Simulation summary

| Formula | Symmetry | Case | Functional | Remark | Result |
|---|---|---|---|---|---|
| FeCo2Pt3Ni2 | P4mm | (110) surface, 3.8 Å film | PBEsol+DMFT | - | theoretical electronic band gap 0.00 eV |
| orthorhombic CaAg₂Au₁₀ | Fmmm | - | DFT (r2SCAN) | - | real part ε1 of the complex permittivity for 633 nm light -12; Im(ε) at 633 nm 8.2 |
| monoclinic Ca₂YZrAs₄ | P2/m | - | DFT (r2SCAN) | - | absorption cross section per particle volume (C_abs/V) for a small sphere immersed in water, 400 to 700 nm 20 μm²/μm³; absorption cross section per particle volume (C_abs/V) for a small sphere immersed in water, 700 to 1350 nm 8.4 μm²/μm³ |
| orthorhombic LaPd₂In | Pmma | - | DFT (r2SCAN) | - | reflectivity at 450 nm 46 %; reflectivity at 550 nm 51 %; reflectivity at 633 nm 54 %; reflectivity at 650 nm 54 % |
| TiMnPd2 | I4/mmm | - | DFT (r2SCAN) | - | unscreened Drude plasma energy 2.09 eV; minimum Drude plasma frequency over polarization directions 1.89 eV; energy of the lowest plasmon mode 9.92 eV; solar absorptivity of the opaque material 43 %; VLT (10 nm film) 20 %; spectral width of the indefinite-permittivity range 0.00 eV |
| monoclinic Ca₂ScRuO₆ | P2₁/c | - | r2SCAN and HSE06 | - | frequency of the strongest IR mode 530 1/cm; highest infrared intensity among the vibrational modes 1801 km/mol; total infrared intensity 14514 km/mol; maximum polar-mode LO frequency ωLO 770 1/cm |
| In7GaO12 | C2/c | Sn on In's site, site 4e at 0 0.71 0.25 | r2SCAN with HSE06 band edges | Its formation energy is below zero at every Fermi level, so either the crystal takes up this defect in bulk, or a competing phase that would limit it isn't listed | trap level Et − Ev (1+/0) 2.63 eV; trap depth Ec − Et (1+/0) 0.02 eV |
| monoclinic C₄H₆O₆ (2,3-dihydroxybutanedioic acid) | P2₁ | - | r2SCAN+rVV10 shifted to the HSE06 gap | - | refractive index nb at 589 nm 1.57; refractive index n along [100] at λ = 589 nm 1.61; refractive index along c* at a wavelength of 589 nm 1.65 |
| monoclinic In₂SnBi₂ | C2/m | - | r2SCAN+rVV10 | - | reflectivity at 450 nm 73 %; reflectivity at 550 nm 73 %; reflectivity at 633 nm 75 %; reflectivity at 650 nm 76 % |
| Ti3GeO8 | C222 | - | DFT (r2SCAN) | - | high-frequency dielectric constant ε∞ 5.42; frequency of the softest optical mode at the Brillouin-zone center 126 1/cm; top of the phonon spectrum at Γ with the LO–TO correction applied 851 1/cm; average frequency of the IR-active modes 291 1/cm |
| triclinic ordered Cs₀.₅K₁.₅SnCl₄ | P1 | - | r2SCAN+rVV10 | - | enthalpy of formation -1.84 eV atom⁻¹ |
| tetragonal Li₅La₅Si₄N₁₂ | P4̄b2 | Al replacing Si | r2SCAN with HSE06 band edges | further charges may be stable | spectral width of the emission at T = 300 K (e⁻ capture, initial q = 0) 0.48 eV |